Simulation summary

Task: estimate the HSEsol result for Li3Ga (Fm-3m) (at 3 GPa).
Answer: lowest optical-branch frequency at the BZ center (negative for an imaginary mode) 239.9 cm^-1

Task: estimate the r2SCAN meta-GGA result for orthorhombic Ca2Zn3Al (#69).
Answer: ε″ (interband, 0.5 eV) 40, ε″ (interband, 0.75 eV) 33, ε″ (interband, 1 eV) 35, ε″ (interband, 1.25 eV) 31, ε″ (interband, 1.5 eV) 21 and ε″ (interband, 2 eV) 7.5

Task: estimate the r²SCAN+rVV10 result for Ga3PO7 (11-20) [R3m] deposited on Si (111) [Fd-3m].
Answer: shortest distance across the interface 1.62 Å

Q: What does r²SCAN+rVV10 give for BeSiN2 (010) [Pna2_1] deposited on La2GeI2 (0001) [R-3m]?
A: The W_sep is 0.23 J m⁻², the shortest distance across the interface is 3.33 Å and the interface dipole potential step ΔV is 0.10 eV.